DFT results

We ran r2SCAN + spin-orbit coupling on Rb2MnSnS4 [I-4] and found that its magnetocrystalline anisotropy K is -0.055 MJ/m³ and its magnetocrystalline energy is -0.078 meV per magnetic atom.
When V2WPd [Cmmm] is calculated with r2SCAN + spin-orbit coupling, the magnetocrystalline anisotropy K is 0.44 MJ/m³ and the magnetocrystalline energy is 0.080 meV per magnetic atom.
We ran r2SCAN + spin-orbit coupling on MnPd3Au2 [Cmmm] and found that its magnetocrystalline anisotropy K is 0.67 MJ/m³, its magnetocrystalline energy is 0.40 meV per magnetic atom, its magnetocrystalline anisotropy field μ₀H_A is 2.8 T, its magnetic hardness parameter is 1.54, its BH_max limit is 71 kJ/m³ and its μ₀M_spin is 0.60 T.
We ran r2SCAN + spin-orbit coupling on ScCoCu [Imma] and found that its magnetocrystalline anisotropy K is 0.47 MJ/m³, its magnetocrystalline energy is 0.12 meV per magnetic atom, its magnetocrystalline anisotropy field μ₀H_A is 5.1 T, its magnetic hardness parameter is 3.30, its BH_max limit is 11 kJ/m³ and its μ₀M_spin is 0.23 T.
We ran r2SCAN + spin-orbit coupling on CaMg2Co9 [R-3m] and found that its magnetocrystalline anisotropy K is 2.54 MJ/m³, its magnetocrystalline energy is 0.29 meV per magnetic atom, its magnetocrystalline anisotropy field μ₀H_A is 6.0 T, its magnetic hardness parameter is 1.68, its BH_max limit is 225 kJ/m³ and its μ₀M_spin is 1.06 T.
We ran r2SCAN + spin-orbit coupling on V6Mn5Ru [Immm] and found that its magnetocrystalline anisotropy K is 0.11 MJ/m³, its magnetocrystalline energy is 0.010 meV per magnetic atom and its μ₀M_spin is 0.06 T.
We ran r2SCAN + spin-orbit coupling on Co3Pt7 [C2/m] and found that its magnetocrystalline anisotropy K is 2.48 MJ/m³, its magnetocrystalline energy is 0.73 meV per magnetic atom, its magnetocrystalline anisotropy field μ₀H_A is 8.7 T, its magnetic hardness parameter is 2.45, its BH_max limit is 103 kJ/m³ and its μ₀M_spin is 0.72 T.
We ran r2SCAN + spin-orbit coupling on YCrMnSi2 [I-4m2] and found that its magnetocrystalline anisotropy K is 0.29 MJ/m³ and its magnetocrystalline energy is 0.076 meV per magnetic atom.
When Hf2Co5B4 [Fmmm] is calculated with r2SCAN + spin-orbit coupling, the magnetocrystalline anisotropy K is 0.35 MJ/m³ and the magnetocrystalline energy is 0.062 meV per magnetic atom.
When RbMnW2O8 [C2/m] is calculated with r2SCAN + spin-orbit coupling, the magnetocrystalline anisotropy K is 1.24 MJ/m³ and the magnetocrystalline energy is 1.6 meV per magnetic atom.
When MgCrP2O7 [P-1] is calculated with r2SCAN + spin-orbit coupling, the magnetocrystalline anisotropy K is 0.46 MJ/m³ and the magnetocrystalline energy is 0.37 meV per magnetic atom.
When Rb2NaFeF6 [Fm-3m] is calculated with r2SCAN + spin-orbit coupling, the magnetocrystalline anisotropy K is -0.035 MJ/m³.
When VSe2 [P6_3/mmc] is calculated with r2SCAN + spin-orbit coupling, the magnetocrystalline anisotropy K is -1.02 MJ/m³ and the magnetocrystalline energy is -0.39 meV per magnetic atom.
When Ni4RhPt4 [I4/mmm] is calculated with r2SCAN + spin-orbit coupling, the magnetocrystalline anisotropy K is -3.65 MJ/m³, the magnetocrystalline energy is -0.54 meV per magnetic atom and the μ₀M_spin is 0.62 T.
We ran r2SCAN + spin-orbit coupling on HfNi12Ga3 [P4/mmm] and found that its magnetocrystalline anisotropy K is -0.082 MJ/m³ and its μ₀M_spin is 0.17 T.
We ran r2SCAN + spin-orbit coupling on TlYCrCl6 [C2] and found that its magnetocrystalline anisotropy K is 0.22 MJ/m³, its magnetocrystalline energy is 0.37 meV per magnetic atom and its μ₀M_spin is 0.18 T.
When BaMn2(P2O7)2 [P-1] is calculated with r2SCAN + spin-orbit coupling, the magnetocrystalline anisotropy K is 0.81 MJ/m³ and the magnetocrystalline energy is 0.72 meV per magnetic atom.
When V5Fe6Ni [Immm] is calculated with r2SCAN + spin-orbit coupling, the magnetocrystalline anisotropy K is 0.18 MJ/m³, the magnetocrystalline energy is 0.014 meV per magnetic atom, the magnetocrystalline anisotropy field μ₀H_A is 0.88 T, the magnetic hardness parameter is 0.91, the BH_max limit is 55 kJ/m³ and the μ₀M_spin is 0.53 T.
We ran r2SCAN + spin-orbit coupling on MnF2 [P42/nmc] and found that its magnetocrystalline anisotropy K is 0.18 MJ/m³ and its magnetocrystalline energy is 0.040 meV per magnetic atom.
When YSc3Fe8 [R3m] is calculated with r2SCAN + spin-orbit coupling, the magnetocrystalline anisotropy K is 0.081 MJ/m³, the magnetocrystalline energy is 0.011 meV per magnetic atom, the magnetocrystalline anisotropy field μ₀H_A is 0.23 T, the magnetic hardness parameter is 0.36, the BH_max limit is 121 kJ/m³ and the μ₀M_spin is 0.90 T.
We ran r2SCAN + spin-orbit coupling on MnRhIr2 [I4/mmm] and found that its magnetocrystalline anisotropy K is -8.87 MJ/m³ and its magnetocrystalline energy is -3.1 meV per magnetic atom.
When CuMnInSe3 [Cm] is calculated with r2SCAN + spin-orbit coupling, the magnetocrystalline anisotropy K is 0.098 MJ/m³ and the magnetocrystalline energy is 0.090 meV per magnetic atom.
We ran r2SCAN + spin-orbit coupling on Ti5MnRu6 [Immm] and found that its magnetocrystalline anisotropy K is 0.14 MJ/m³, its magnetocrystalline energy is 0.15 meV per magnetic atom, its magnetocrystalline anisotropy field μ₀H_A is 1.3 T, its magnetic hardness parameter is 1.61, its BH_max limit is 13 kJ/m³ and its μ₀M_spin is 0.26 T.
When SrFeRuAs2 [I-4m2] is calculated with r2SCAN + spin-orbit coupling, the magnetocrystalline anisotropy K is 0.36 MJ/m³ and the magnetocrystalline energy is 0.22 meV per magnetic atom.